Simulation summary

Formula & Symmetry & Case & Method & Remark & Cleavage energy E$_{cl}$ [J/m²] \\
\hline
WSTe & R3m & sheet, 1 layer & r2SCAN+rVV10+SOC & - & 0.36 \\
ScAgP$_{2}$Se$_{6}$ & P$\bar{3}$1c, #163 & atomically thin sheet, 3 layers & r2SCAN+D3(BJ)-ATM & - & 0.25 \\
ZrP2O6F2 & P-3m1 & sheet, 2 layers & rev-vdW-DF2 & - & 0.22 \\
Pd$_{2}$SeS$_{3}$ & Pc, #7 & atomically thin sheet, 1 layer & rVV10 & - & 0.53 \\
MgMoF$_{6}$ & C2/m, #12 & atomically thin sheet, 1 layer & CHGNet 0.3.0+D3(BJ) (machine-learned potential) & - & 0.23 \\
HfTa$_{2}$SnSe$_{8}$ & P2/m, #10 & atomically thin sheet, 1 layer & r2SCAN+D3(BJ) & - & 0.36 \\
alpha-SnO & - & atomically thin sheet, 1 layer & LDA & - & 0.50 \\
HfSHBr & R3m, #160 & atomically thin sheet, 2 layers & HSE06+D3 & - & 0.42 \\
N$_{2}$S$_{3}$Cl$_{2}$ & P2$_{1}$, #4 & atomically thin sheet, 1 layer & PET-MAD-S 1.6+D3(BJ) (machine-learned potential) & - & 0.33 \\
NbO2I & Pnma & sheet, 2 layers & LDA & - & 0.24 \\
InCrS$_{3}$ & Cmc2$_{1}$, #36 & atomically thin sheet, 1 layer & r2SCAN+rVV10 & - & 0.35 \\
Ti$_{2}$ZrMoTe$_{8}$ & P2/m, #10 & atomically thin sheet, 2 layers & rVV10 & not the ground state & 0.49 \\